DFT results

- amorphous Si41Mg31Al28 oxide: r²SCAN (remark: a learned potential made the glass) DC dielectric constant 6.62
- a-Ta0.94Si0.06O2.47: r²SCAN (remark: a learned potential made the glass) DC dielectric constant 16.709
- a-Al0.87Si0.13O1.565: r²SCAN (remark: a learned potential made the glass) DC dielectric constant 7.786
- a-Si0.62Ti0.22Ca0.16O1.84: r²SCAN (remark: a learned potential made the glass) DC dielectric constant 8.22